rev-vdW-DF2 gives tin disulfide (SnS₂) (space group P2₁/c, No. 14) a volume of the unit cell of 326.6 Å³, a number of atoms in the cell of 12 and a volume per atom of 27.22 Å³.